Calculated properties

Calculations on BaZrO$_3$ in R$\bar{3}$, No. 148 with r2SCAN yield a unit cell volume (hexagonal axes) of 491.7 Å³ and a number of formula units Z of 6.

Calculations on InAl$_3$As$_2$Sb$_2$ in R3m, No. 160 with PET-MAD-S 1.6 (machine-learned potential) yield a unit cell volume (hexagonal axes) of 660.2 Å³, a number of formula units Z of 3 and a volume per atom of 27.51 Å³.

Calculations on Mo4WRu3 in P4/mmm with AM05 yield a unit cell volume (8 atoms) of 117.5 Å³.

Calculations on Ba$_3$Cd$_2$As$_2$S$_2$ in R$\bar{3}$m, No. 166 with r²SCAN+rVV10 yield a unit cell volume (hexagonal axes) of 800.0 Å³ and a number of atoms in the cell of 27.

Calculations on SrLaPd2Sb2 in P-3m1 with r²SCAN+rVV10 yield a unit cell volume of 156.5 Å³, a number of atoms in the cell of 6 and a volume per atom of 26.09 Å³.

With r2SCAN, we obtain for PbBeF4 in I41/a a unit cell volume of 306.7 Å³ and a number of atoms in the cell of 24.

Calculations on ordered AlAs$_{0.2}$Sb$_{0.8}$ in R3m, No. 160 with HSE06 yield a unit cell volume (hexagonal axes, 30 atoms) of 840.9 Å³.

With LDA, we obtain for Cs$_2$Zn$_3$N$_2$O in P6/mmm, No. 191 a unit cell volume of 215.3 Å³ and a number of formula units Z of 1.

Calculations on Mn$_3$ReO$_8$ in P$\bar{3}$m1, No. 164 with r2SCAN yield a unit cell volume (12 atoms) of 124.2 Å³ and a volume per atom of 10.35 Å³.

With r2SCAN, we obtain for K2CaSi2O5(CO3) in P6322 a unit cell volume (28 atoms) of 393.4 Å³.

Calculations on Rb2TeSeS4 in P1 with r²SCAN+D3(BJ)-ATM yield a unit cell volume of 245.9 Å³, a number of formula units Z of 1 and a volume per atom of 30.73 Å³.

With SevenNet-0 (machine-learned potential), we obtain for B2 MgY a unit cell volume of 55.02 Å³ and a number of formula units Z of 1.

Calculations on PtCo$_3$Al$_4$ in P4/mmm, No. 123 with HSE06 yield a unit cell volume of 95.46 Å³, a number of formula units Z of 1 and a volume per atom of 11.93 Å³.

With r2SCAN, we obtain for Lu$_3$UN$_4$ in I4/mmm, No. 139 a unit cell volume (16 atoms) of 217.9 Å³ and a volume per atom of 13.62 Å³.

With r2SCAN, we obtain for SrTlPb in P6$_3$/mmc, No. 194 a unit cell volume of 196.9 Å³ and a number of formula units Z of 2.

Calculations on zinc-blende CdSe in F-43m with Stillinger-Weber (force field) yield a unit cell volume of 221.4 Å³ and a number of formula units Z of 4.

Calculations on RhNi$_2$Te$_6$ in P$\bar{3}$1m, No. 162 with r²SCAN+rVV10 yield a unit cell volume of 208.7 Å³ and a number of atoms in the cell of 9.

Calculations on ScTaO$_4$ in Pc, No. 7 with vdW-DF-C09 yield a unit cell volume of 128.2 Å³ and a number of atoms in the cell of 12.

Calculations on Sc$_2$SbTe in R$\bar{3}$m, No. 166 with LDA yield a unit cell volume (hexagonal axes) of 287.8 Å³ and a number of formula units Z of 3.

Calculations on TiAlSi in Pm, No. 6 with PBEsol yield a unit cell volume (6 atoms) of 88.56 Å³.

With PBEsol, we obtain for FeCo4Pd in P3m1 a unit cell volume of 68.21 Å³, a number of atoms in the cell of 6 and a volume per atom of 11.37 Å³.

With BEEF-vdW, we obtain for LaPtGa in P$\bar{6}$2m, No. 189 a unit cell volume (9 atoms) of 202.7 Å³.

Calculations on MgZnSiO$_4$ in Cm, No. 8 with rigid-ion Morse (force field) yield a unit cell volume (28 atoms) of 314.8 Å³.

With r²SCAN+SOC, we obtain for InHgBi2As2 in Pm a unit cell volume of 163.3 Å³ and a number of atoms in the cell of 6.